LaAs2P (Pm) was studied in r2SCAN meta-GGA, where its energy above the hull (EAH) equals 43 meV per atom, its cohesive energy (E_coh) equals 4.17 eV atom⁻¹, its density of states at the Fermi level equals 0.014 per eV per atom, its band-structure Sommerfeld coefficient γ_band equals 0.12 mJ/(mol K²) and its density ρ equals 5.57 g/cm3. Within r2SCAN+rVV10, In2MnBiSe6 (C2/c) is found to have an energy above the hull (EAH) of 79 meV per atom, a cohesive energy (E_coh) of 3.32 eV atom⁻¹, a density of states at the Fermi level of 0.13 per eV per atom, a band-structure Sommerfeld coefficient γ_band of 3.0 mJ/(mol K²), a density ρ of 5.93 g/cm3 and a formation energy with SOC of -0.538 eV atom⁻¹.